Computed values

| crystal | space group | system | functional | result |
|---|---|---|---|---|
| GaSnTaO6 | Pbcn | - | HSE06 | volume 11.0 Å^3/atom |
| AgBiZrS4 | Imma | (011) surface, ending in half a plane of Bi over Ag, from the bulk band edges | r2SCAN | VBM depth below vacuum 5.08 eV |
| Na6Cu9(PO4)8 | P-1 | - | r2SCAN+U | bulk elastic modulus 69 GPa |
| Zr3NiIr2ZnAl2 | Amm2 | - | r2SCAN | formation enthalpy -0.82 eV atom⁻¹ |